Simulation summary

We ran DFT (r2SCAN) on Mn4GaGe3 [R3, No. 146] and found that its largest spin moment within a sphere is 3.31 μB.
When CsK2Fe3(P2O7)2Cl [P-1, No. 2] is calculated with r2SCAN+U, the largest spin moment within a sphere is 3.47 μB.